Calculated properties

ZrClF in P6$_3$/mmc, hexagonal | SevenNet-l3i5 (machine-learned potential) | unit cell volume: 141.6 Å³ | number of atoms in the cell: 6